RbZn3Sb3 [Fmmm] by r²SCAN => volume of the conventional unit cell (Z = 8) 1712 Å³
B2 AlRu [Pm3̄m] by r²SCAN => volume of the conventional unit cell 26.54 Å³, number of formula units Z 1